Computed values

SnZnZr6 (Pm-3, #200) | LDA | density of states within about 0.2 eV of the Fermi level: 1.106 states/eV per atom
(110) NbTiCN surface (I41md, #109), 6.1 Å slab | HSE06 | density of states within about 0.2 eV of the Fermi level: 0.315 states/eV per atom
VRuHfSi2 (I-4m2, #119) | PBEsol+SOC | density of states within about 0.2 eV of the Fermi level: 1.010 states/eV per atom | largest spin moment on one atom: 0.531 μB | largest orbital moment on one atom, in size: 0.013 μB
CuIrMo6 (Pm-3, #200) | PBEsol | density of states within about 0.2 eV of the Fermi level: 1.085 states/eV per atom | shear modulus (Hill average): 93.27 GPa | Young's modulus (Hill average): 251.8 GPa | elastic constant C11: 499.8 GPa | elastic constant C12: 169.6 GPa | elastic constant C44: 62.39 GPa
CuCd2Ti6 (Fmmm, #69), +0.75% [010] uniaxial strain | HISS | density of states within about 0.2 eV of the Fermi level: 0.305 states/eV per atom
PbCdAg2S2Se2 (Fmm2, #42) | r2SCAN | density of states within about 0.2 eV of the Fermi level: 0.090 states/eV per atom
Ga2TaZr3 (P-3m1, #164) | PBEsol | density of states within about 0.2 eV of the Fermi level: 0.777 states/eV per atom
Ir4VMg3 (R-3m, #166) | r2SCAN | density of states within about 0.2 eV of the Fermi level: 0.404 states/eV per atom